First-principles data

TcReO₆ in Fm-3m was studied in r2SCAN, where its volume equals 13.1 Å³/atom.
scheelite-type YVO4 in I41/a was studied in HSE06+BSE, where its binding energy of the lowest direct exciton equals 1.272 eV, its energy of the lowest bright exciton equals 3.499 eV and its refractive index at 589 nm with excitons equals 2.216. In experiments on YVO4 (I41/amd), the refractive index is 1.97 (at 800 nm).
Within r2SCAN+rVV10, C₁₉H₁₅O₂P in P-1 is found to have an electron mass (at 8° from a) of 5.6 m_e, an electron mass (at 23° from the normal to the ac plane) of 24 m_e and an electron mass (at 16° from [01−1]) of 33 m_e.
SnPbSc₂O₆ in R3 was studied in HSE06+BSE, where its refractive index at 589 nm with excitons equals 2.375.
Within r2SCAN with HSE06 band edges, Li on Sr's site in Sr2ZrO4 in Pbam is found to have a unpaired electrons (charge +1) of 0.00, a unpaired electrons (charge 0) of 1 and a unpaired electrons (charge -1) of 0.00.
Within r2SCAN+rVV10, FrBrCl₂ in R-3m is found to have a mean Bader basin volume (Fr) of 40.4 Å³, a mean Bader basin volume (Br) of 31.9 Å³ and a mean Bader basin volume (Cl) of 30.1 Å³.
Within r2SCAN with HSE06 band edges, N on Se's site in Zn3GaAlSe6 in R3 (site 9b at 0.0 0.34 0.13) (remark: further charges may be stable) is found to have an emission width at 300 K (electron capture at charge 0) of 0.39 eV.
AgZnSc₄Mg₄ in Cmmm was studied in LDA, where its density of states within about 0.2 eV of the Fermi level equals 1.175 states/eV per atom.
Ag₃TeSe₂ in P2₁/m was studied in r2SCAN+rVV10, where its unscreened plasma energy of free electrons equals 2.49 eV, its least unscreened plasma energy over polarisations equals 1.36 eV, its lowest plasmon equals 13.17 eV, its sunlight absorbed by an opaque piece equals 59 % and its width of hyperbolic range equals 0.00 eV.
Mg2PdSi2 in C2/m was studied in r2SCAN, where its electrons per atom (filled shells, Pd 4d) equals 9.4, its band centre from the Fermi level (filled shells, Pd 4d) equals -4.38 eV, its electrons per atom (filled shells, Si 3p) equals 3.5 and its band centre from the Fermi level (filled shells, Si 3p) equals -3.53 eV.
Pa₃BiCs₄O₁₂ in Im-3m was studied in HSE06, where its calculated band gap with spin-orbit coupling equals 2.00 eV.
Within r2SCAN, LaScCu2Sn2 in P-3m1 is found to have an elastic constant (C11) of 170 GPa, an elastic constant (C12) of 57.5 GPa, an elastic constant (C13) of 44.0 GPa, an elastic constant (C33) of 117 GPa, an elastic constant (C44) of 51.3 GPa and an elastic constant (C14) of 17.4 GPa.
Within r2SCAN, CaLaNiRh in Amm2 is found to have an electrons per atom (filled shells, La 5d) of 2.3, a band centre from the Fermi level (filled shells, La 5d) of -2.04 eV, an electrons per atom (filled shells, La 4f) of 0.2, a band centre from the Fermi level (filled shells, La 4f) of -1.59 eV, an electrons per atom (filled shells, Ni 3d) of 9.0 and a band centre from the Fermi level (filled shells, Ni 3d) of -1.35 eV.
AlGa₂Mg₄ in P-1 was studied in r2SCAN, where its mean Bader basin volume (Mg) equals 8.5 Å³, its mean Bader basin volume (Ga) equals 35.4 Å³ and its mean Bader basin volume (Al) equals 34.0 Å³.
Within r2SCAN, In₇Cu₂La₃ in Cmmm is found to have a calculated band gap of 0.00 eV.
AuMgCuO₄ in Imma was studied in r2SCAN, where its static dielectric constant equals 8.2.
The point defect Zn_Te in Zn₃Ca₃Te₂O₁₂ in Ia-3d was studied in HSE06, where its transition level above valence band (-1/-2) equals 1.89 eV, its transition level below conduction band (-1/-2) equals 2.34 eV, its transition level above valence band (-2/-3) equals 3.04 eV, its transition level below conduction band (-2/-3) equals 1.20 eV, its transition level above valence band (-3/-4) equals 3.59 eV and its transition level below conduction band (-3/-4) equals 0.65 eV.
Electron transport in β-magnesium pyrovanadate was studied in r2SCAN + SOC (remark: The electrons are so heavy that they may hop rather than move in bands, which the calculation assumes), where its highest power factor over relaxation time (300 K) equals 4.4 ×10¹⁰ W/(m K² s), its highest power factor over relaxation time (600 K) equals 4.9 ×10¹⁰ W/(m K² s) and its highest power factor over relaxation time (900 K) equals 4.5 ×10¹⁰ W/(m K² s).
Within HSE06, CoHf₄Zr in P4/mmm (same cell size and shape as ZrTi₄Co) is found to have a calculated band gap of 0.00 eV.
Within DD-RSH-CAM, the point defect Zr_Tb in CuTb₃SiSe₇ in P6₃ (remark: 4f levels left out) is found to have a transition level above valence band (+1/0) of 1.68 eV, a transition level below conduction band (+1/0) of 0.87 eV, a transition level above valence band (0/-1) of 2.51 eV and a transition level below conduction band (0/-1) of 0.04 eV.
Within r2SCAN+rVV10, PtAgTe₄ in C2/m is found to have a states at Fermi level with spin-orbit coupling of 0.42 per eV per atom.
Within r2SCAN+rVV10, Te-In-Ge glass (12 at.% In and 11 at.% Ge, balance Te) (remark: a learned potential made the glass) is found to have a static dielectric constant of 42.5.
Within r2SCAN, CoNdH₆ in R-3m is found to have a field gradient Vzz (Co) of -1.58 ×10²¹ V/m², a field gradient's asymmetry (Co) of 0.00, a quadrupole coupling size (Co) of 16.0 MHz, a highest NQR line (Co) of 3.43 MHz, a field gradient Vzz (H) of 1.08 ×10²¹ V/m² and a field gradient's asymmetry (H) of 0.36.
C5H10N2O6 in P21 was studied in r2SCAN+rVV10, where its gap slope with pressure equals 3.8 meV/GPa, its calculated gap slope with log volume equals -0.06 eV, its calculated least direct gap slope with log volume equals -0.09 eV and its hydrostatic bulk modulus equals 15.9 GPa.